* Y3Pd2Si3 (space group Cmcm), holes: HSE06+SOC (S²σ/τ)_max at T = 900 K 2.4 ×10¹⁰ W/(m K² s)
* Fr2AgScBr2Cl4 (space group I4/mmm): PET-MAD-S 1.6 (machine-learned potential) frequency of the lowest Γ-point optical mode (negative values denote imaginary frequencies) 31.22 cm^-1
* double perovskite Sr2MgUO6, N-for-O substitution, site 4e at 0.18 0.21 0.46: r2SCAN with HSE06 band edges (remark: further charges may be stable) transition level ε(+2/+3) measured from the VBM 0.40 eV, transition level ε(+2/+3) measured down from the CBM 3.64 eV, transition level ε(0/+2) measured from the VBM 1.35 eV, transition level ε(0/+2) measured down from the CBM 2.69 eV, transition level ε(-1/0) measured from the VBM 1.92 eV, transition level ε(-1/0) measured down from the CBM 2.11 eV
* La2AgO4 (space group I4/mmm): r²SCAN mean Bader basin volume V_Bader of Ag 17.1 Å³, mean Bader basin volume V_Bader of La 18.3 Å³, mean Bader basin volume V_Bader of O 13.3 Å³
* Nb2CSb (space group R-3m): BLYP average DOS within approximately ±0.2 eV of the Fermi level 0.701 states/eV per atom, average band velocity magnitude at E_F 4.048 10⁵ m/s
* ScMg3Zr3 (space group P63/m): r²SCAN unscreened free-electron (Drude) plasma energy 2.12 eV, smallest principal value of unscreened ħω_p 1.86 eV, first (lowest) plasmon energy 13.21 eV, −Re(ε)/Im(ε) at a wavelength of 633 nm 0.02, solar absorptivity of the opaque material 40 %, visible transmittance T_vis at a film thickness of 10 nm 20 %
* (100)-oriented AgCuSe2 surface (space group C2/m): r2SCAN+rVV10 vacuum work function 5.45 eV
* EuY2TaO7 (space group Cmcm): r²SCAN volume 13.4 Å3/atom